First-principles data

We ran HSE on RuPS [P2₁/c] and found that its cell volume (Z = 4) is 176.5 Å³ and its volume per atom is 14.71 Å³.
We ran r²SCAN on Cu₅AlS₄ [P-42m] and found that its cell volume is 158.3 Å³ and its number of formula units Z is 1.
When NaVS₂F₂ [P2₁/m] is calculated with r²SCAN, the cell volume (12 atoms) is 204.2 Å³.
We ran GGA-PBEsol on Ba₂Ag [Amm2] and found that its cell volume is 265.6 Å³ and its number of atoms in the cell is 6.
When Zn₂V₂O₇ [P-1] is calculated with r²SCAN, the cell volume (11 atoms) is 140.9 Å³.
When FrPtF6 [R-3m] is calculated with GGA-PBEsol (remark: doubtful), the cell volume (hexagonal axes, Z = 3) is 463.8 Å³ and the volume per atom is 19.32 Å³.
When PdNiGe2 [Pmn21] is calculated with r²SCAN, the cell volume is 118.5 Å³ and the number of formula units Z is 2.
We ran r²SCAN on Sn₂C₃Si₃ [Pm] and found that its cell volume is 136.0 Å³, its number of atoms in the cell is 8 and its volume per atom is 17.00 Å³.